Q: What does r²SCAN+U give for CrGaFeO₄ (space group Imma, orthorhombic)?
A: The net magnetic moment is 0.00 μB/formula unit.

Task: estimate the r²SCAN+rVV10 result for AlKBr₄ (space group I4₁/a, tetragonal).
Answer: total magnetic moment 0.00 μB/formula unit

Task: estimate the HSEsol result for ZrIBr₂ (space group Amm2, orthorhombic).
Answer: net magnetic moment 0.00 μB/formula unit

Task: estimate the r²SCAN+rVV10 result for GeSO₆Se (space group P2₁3, cubic).
Answer: magnetic moment 0.00 μB per formula unit

Q: What does r²SCAN give for CuBa₅C₂O₂ (space group C2/m, monoclinic) (remark: the magnetic order is undecided)?
A: The total magnetic moment is 0.29 μB per formula unit.

Task: estimate the r²SCAN+rVV10 result for Au₅Ag₃S₄ (space group P1̄, triclinic).
Answer: magnetic moment 0.00 μB per formula unit

Task: estimate the r²SCAN result for SnLaPb₂TlSe₄S (space group P6₃mc, hexagonal).
Answer: magnetic moment per formula unit 0.00 μB

Q: What does r²SCAN give for Rb₂SrTe₂O₆ (space group R3̄, rhombohedral)?
A: The magnetic moment is 0.00 μB per formula unit.